TiZr₂N [#71]
functional: PBEsol+DMFT
γ: 8.000 mJ/(mol K²)

MoTaNb2C2 [P3m1]
functional: PBEsol+DMFT
γ: 5.862 mJ/(mol K²)